Computed values

When Nb2Ge (space group I4/mcm) is calculated with PET-MAD-S 1.6 (machine-learned potential), the bulk modulus is 161 GPa.
We ran DFT (r2SCAN) on LaAu2Al4Ge (space group P4/nmm) and found that its bulk modulus is 105 GPa.